DFT results

PET-OMAD-S (machine-learned potential) run on RbK3Br4 in Pm-3m finished: unit-cell volume = 292.3 Å³, number of atoms in the cell = 8, volume per atom = 36.53 Å³
DFT (PBEsol) run on aluminum niobate (AlNbO4) in P21212 finished: unit-cell volume = 121.7 Å³, number of atoms in the cell = 12
r2SCAN meta-GGA run on YZr8Al3 in P4/mmm finished: unit-cell volume = 258.6 Å³, number of formula units Z = 1, volume per atom = 21.55 Å³
DFT (PBEsol) run on Al4ZnNi in I422 finished: unit-cell volume = 174.8 Å³, number of atoms in the cell = 12
DFT (PBE) run on L10 NiMn (remark: doubtful: the run may have ended in a false, metastable or unconverged electronic or spin state) finished: unit-cell volume (Z = 1) = 23.32 Å³, volume per atom = 11.66 Å³
HISS run on Y4Al3GaO12 in P-1 finished: unit-cell volume = 204.7 Å³, number of formula units Z = 1, volume per atom = 10.24 Å³
PET-OMat-S (machine-learned potential) run on Hg2AgCu3Si2S8 in P1 finished: unit-cell volume (Z = 1) = 327.0 Å³, volume per atom = 20.44 Å³
r2SCAN+rVV10 run on BrF2 in P1 finished: unit-cell volume (6 atoms) = 105.5 Å³
r2SCAN meta-GGA run on U3Fe4Ge4 in Immm finished: unit-cell volume = 388.7 Å³, number of formula units Z = 2
SG4 run on La5CoIn in P4/mmm finished: unit-cell volume (Z = 1) = 197.0 Å³, volume per atom = 28.15 Å³
MACE-MPA-0 (machine-learned potential) run on SrPbTiSnO6 in I-4m2 finished: unit-cell volume (Z = 2) = 262.6 Å³
PET-OMat-S (machine-learned potential) run on Sn2Ni3Sb2 in Cm finished: unit-cell volume = 258.6 Å³, number of formula units Z = 2
r2SCAN+rVV10 run on BiSbAs2 in P3m1 finished: unit-cell volume = 116.0 Å³, number of formula units Z = 1
rev-vdW-DF2 run on SnPtSe4 in C2/m finished: unit-cell volume = 286.1 Å³, number of formula units Z = 2, volume per atom = 23.84 Å³
vdW-DF2 run on HgCd5Mg2S8 in Fmm2 finished: unit-cell volume = 1727 Å³, number of formula units Z = 4
revTPSS run on Al2Ga2Sc in I4/mmm finished: unit-cell volume = 176.3 Å³, number of formula units Z = 2
DFT (PBEsol) run on ordered Ba1.5Sr0.5SH2 in Cm finished: unit-cell volume = 475.6 Å³, number of atoms in the cell = 20
PET-OMat-S (machine-learned potential) run on Cu2ScInS3Te in P1 finished: unit-cell volume = 185.1 Å³, number of atoms in the cell = 8
r2SCAN+D3(BJ)-ATM run on InCdPSe in R3m finished: unit-cell volume (hexagonal axes, Z = 3) = 322.3 Å³
DFT (PBE) run on CoTiZrSi2 in I-4m2 finished: unit-cell volume (Z = 2) = 154.5 Å³, volume per atom = 15.45 Å³
r2SCAN+U+rVV10 run on Cs2AuCrCl6 in Fm-3m finished: unit-cell volume = 1044 Å³, number of atoms in the cell = 40, volume per atom = 26.09 Å³
r2SCAN+D3 run on AgZr2 in I4/mmm finished: unit-cell volume = 125.5 Å³, number of formula units Z = 2, volume per atom = 20.91 Å³
HSE06+D3 run on Ba3Zr2S7 in P42/mnm finished: unit-cell volume = 1230 Å³, number of atoms in the cell = 48, volume per atom = 25.63 Å³
r2SCAN+rVV10 run on IrYTe in F-43m finished: unit-cell volume (Z = 4) = 275.2 Å³
r2SCAN meta-GGA run on Cu2Al2Se3S in C2 finished: unit-cell volume (16 atoms) = 331.8 Å³, volume per atom = 20.74 Å³
DFT (PBEsol) run on ordered Hf0.25Zr0.75C in Pm-3m finished: unit-cell volume = 100.8 Å³, number of atoms in the cell = 8
r2SCAN meta-GGA run on ZrCoAl5 in P4/mmm finished: unit-cell volume (7 atoms) = 111.6 Å³, volume per atom = 15.94 Å³
rVV10 run on Sb5Se2 in I4/mmm finished: unit-cell volume (14 atoms) = 426.5 Å³
r2SCAN meta-GGA run on La5Zn4Ge in P4/mmm finished: unit-cell volume (10 atoms) = 266.3 Å³
r2SCAN meta-GGA run on ZnCuPtTi in I-4m2 finished: unit-cell volume = 112.9 Å³, number of formula units Z = 2
HISS run on InTe2 in P-3m1 finished: unit-cell volume (3 atoms) = 89.40 Å³
Stillinger-Weber (force field) run on Cd3S2Te in P3m1 finished: unit-cell volume = 165.6 Å³, number of formula units Z = 1